DFT results

Crystal  Symmetry  Functional  Result
tetragonal Al1 Fe1 Mn1  P4/nmm, #129  PET-OMat-S (machine-learned potential)  cell volume 70.57 Å³; number of formula units Z 2; volume per atom 11.76 Å³
orthorhombic Al2 Ir2 Ni1 Zn1 Zr3  Amm2, #38  r2SCAN+SOC  volume of the conventional unit cell 300.5 Å³; number of atoms in the cell 18
orthorhombic Ag2 Au3 Ba1  Cmcm, #63  r2SCAN meta-GGA  unit cell volume (24 atoms) 569.8 Å³
InVO4  Cmcm  DFT-LDA  conventional cell volume 313.4 Å³; number of formula units Z 4; volume per atom 13.06 Å³
hexagonal Mo1 Re1 S2 Se2  P6̄m2, #187  rev-vdW-DF2  unit cell volume 112.0 Å³; number of formula units Z 1
rhombohedral Br1 Ca2 F2  R3̄m, #166  optB86b-vdW  unit cell volume (hexagonal axes) 639.6 Å³; number of formula units Z 6
Hf5Au3  P4/mmm  HSE06 hybrid DFT  unit cell volume (Z = 1) 162.0 Å³; volume per atom 20.25 Å³
calciborite (CaB₂O₄)  Pccn, #56  r2SCAN meta-GGA  unit cell volume (Z = 8) 578.5 Å³
CsTlOs2O8  P-1  r2SCAN+rVV10  unit cell volume 198.6 Å³; number of atoms in the cell 12
CsK2RhO4  I-42m  r2SCAN meta-GGA  unit cell volume 333.6 Å³; number of formula units Z 2
ScAlN2  R3m  DFT (PBEsol)  conventional cell volume (hexagonal axes) 147.9 Å³; number of atoms in the cell 12
orthorhombic Bi4 Pb3 Pd3  Cmcm, #63  r2SCAN meta-GGA  cell volume (Z = 4) 1066 Å³; volume per atom 26.65 Å³